Computed values

Crystal & Space group & Functional & Result \\
\hline
Ag$_{3}$ScF$_{7}$ & Cm & r2SCAN & nearest neighbours (Sc–F) 2.04 Å; nearest neighbours (Ag–F) 2.24 Å \\
YHf4Ir5 & P4/mmm & r2SCAN & nearest neighbours (Hf–Ir) 2.73 Å; nearest neighbours (Y–Ir) 3.13 Å \\